compound  symmetry  theory  result
FeCoAl2  #123  r2SCAN  saturation magnetic polarisation J_s 0.21 T; spin polarization at the Fermi level -56 %
Ba2Ag2AsP  #187  r2SCAN+rVV10  formation energy relative to the convex hull 4 meV atom⁻¹; crystal binding energy relative to isolated atoms 3.82 eV per atom; ρ 6.22 g/cm^3